[DFT-HSE06] Ba1 Bi4 Mg5 [P-3m1, trigonal]: theoretical E_g = 0.59 eV
[DFT-HSE06] WMo2Se6 [P-6m2]: theoretical E_g = 1.48 eV